Computed values

tetragonal Fe2Rh5ZnB2 [P4/mbm, #127] by r2SCAN → formation energy relative to the convex hull 30 meV atom⁻¹, cohesive energy Ec 5.40 eV atom⁻¹, electronic DOS g(EF) 0.35 per eV per atom, bare electronic specific heat coefficient γ 8.2 mJ/(mol K²), crystallographic density Dx 9.72 g/cm3
NbVPd6 [P4/mmm] by r2SCAN → formation energy relative to the convex hull 9 meV atom⁻¹, cohesive energy Ec 4.82 eV atom⁻¹, electronic DOS g(EF) 0.36 per eV per atom, bare electronic specific heat coefficient γ 6.80 mJ/(mol K²), crystallographic density Dx 10.77 g/cm3
monoclinic La4GeBiSe2 [P2/m, #10] by r2SCAN+rVV10 → formation energy relative to the convex hull 46 meV atom⁻¹, cohesive energy Ec 5.34 eV atom⁻¹, electronic DOS g(EF) 0.30 per eV per atom, bare electronic specific heat coefficient γ 5.60 mJ/(mol K²), crystallographic density Dx 6.67 g/cm3, formation energy with SOC -1.725 eV atom⁻¹
hexagonal Nb2MnRu3 [P6_3/mmc, #194] by r2SCAN → formation energy relative to the convex hull 181 meV atom⁻¹, cohesive energy Ec 5.96 eV atom⁻¹, electronic DOS g(EF) 1.03 per eV per atom, bare electronic specific heat coefficient γ 14.58 mJ/(mol K²), crystallographic density Dx 9.97 g/cm3
trigonal AgAl2 [P3m1, #156] by r2SCAN → formation energy relative to the convex hull 35 meV atom⁻¹, cohesive energy Ec 3.34 eV atom⁻¹, electronic DOS g(EF) 0.29 per eV per atom, bare electronic specific heat coefficient γ 2.07 mJ/(mol K²), crystallographic density Dx 5.47 g/cm3
orthorhombic Mg2PdZn [Cmcm, #63] by r2SCAN → formation energy relative to the convex hull 0.0 meV atom⁻¹, cohesive energy Ec 2.72 eV atom⁻¹, electronic DOS g(EF) 0.34 per eV per atom, bare electronic specific heat coefficient γ 3.20 mJ/(mol K²), crystallographic density Dx 5.37 g/cm3
Mg6PtAu12 [R-3] by r2SCAN → formation energy relative to the convex hull 60 meV atom⁻¹, cohesive energy Ec 3.43 eV atom⁻¹, electronic DOS g(EF) 0.27 per eV per atom, bare electronic specific heat coefficient γ 12.2 mJ/(mol K²), crystallographic density Dx 13.28 g/cm3, formation energy with SOC -0.433 eV atom⁻¹
orthorhombic V12CrGe3 [Pmmm, #47] by r2SCAN → formation energy relative to the convex hull 5 meV atom⁻¹, cohesive energy Ec 4.74 eV atom⁻¹, electronic DOS g(EF) 0.87 per eV per atom, bare electronic specific heat coefficient γ 32.8 mJ/(mol K²), crystallographic density Dx 6.94 g/cm3